First-principles data

Formula & Symmetry & Method & Result \\
\hline
L12 LuAl3 & - & LDA & cell volume V 69.21 Å³; number of atoms in the cell 4 \\
TiVO4 & I-4m2 & PET-OMat-S (machine-learned potential) & cell volume V (12 atoms) 139.3 Å³ \\